Computed values

Within r2SCAN, Ra2Ag5CmS6 (C2/m) is found to have a ΔEf of -1.2 eV atom⁻¹.
Within r2SCAN, RbLu2CuSeS3 (Cmcm) is found to have an electron effective mass of 0.65 m_e.